Computed values

## Au3TaSe4 (P-43m), (100) surface
r2SCAN+rVV10 results
surface energy: 0.43 J/m2

## PtTi4S8 (C2/m), (31-2) surface, ending in half a plane of Pt over 2 S
DFT (r2SCAN) results
surface energy: 0.39 J/m2

## Ti3Zn2 (I4/mmm), (105) surface
DFT (r2SCAN) results
surface energy: 1.86 J/m2

## Sc₃Si₅ (P-62m), (11-20) surface plane
DFT (r2SCAN) results
surface energy: 1.21 J/m2

## TlGa3N4 (I-42m), (105) surface
DFT (r2SCAN) results
remark: may be polar
surface energy: 1.79 J/m2

## CaYPt₂ (Fm-3m), (110) surface plane, t_film = 4.9 Å
optB88-vdW results
remark: doubtful: it includes the strain energy of another functional's geometry
surface energy: 1.14 J/m2

## Tm₆Cu₁₆Al₇ (Fm-3m), (100) surface plane
DFT (r2SCAN) results
surface energy: 1.61 J/m2

## ZrCoNiZn (F-43m), (110) surface plane, t_film = 8.5 Å
r2SCAN+rVV10 results
surface energy: 2.09 J/m2

## K₂MnV₂O₇ (P-42₁m), (101) surface plane
r2SCAN+U results
surface energy: 0.44 J/m2

## HgCdTe₂ (Pnma), (810) surface plane
r2SCAN+rVV10 results
remark: perhaps lowered by a distortion
surface energy: 0.34 J/m2

## 14H-SiC (P3m1), (11-21) surface
DFT (r2SCAN) results
remark: may be polar
surface energy: 3.27 J/m2
observed: SiC (hexagonal, P63mc): mean surface energy 3 J/m²

## Ba₆PtCu (Amm2), (104) surface plane
DFT (r2SCAN) results
surface energy: 0.30 J/m2

## SrHfTeO6 (P312), (0001) surface
DFT (r2SCAN) results
remark: may be polar
surface energy: 1.96 J/m2

## HgZn₃Te₄ (P-43m), (310) surface plane
r2SCAN+rVV10 results
remark: perhaps lowered by a distortion
surface energy: 0.46 J/m2

## Zn₁₇W₁₈MoN₃₆ (P-3m1), (10-11) surface plane
DFT (r2SCAN) results
surface energy: 1.98 J/m2

## Cd₃SeTe₂ (Cc), (010) surface plane, t_film = 13.5 Å
MACE-MPA-0+D3(BJ) (machine-learned potential) results
surface energy: 0.37 J/m2